Computed values

formula; space group; functional; remark; energy of mixing from CsBiH and RbBiH in the C2/m structure [meV/atom]
Cs3RbBi4H4; P1, no. 1; PBEsol+D3(BJ); doubtful: it includes the strain energy of another functional's geometry; 3.703